Computed values

- FeMn$_5$MgO$_{12}$ (P1, triclinic): r²SCAN+U+rVV10 V/N 10.7 Å3/atom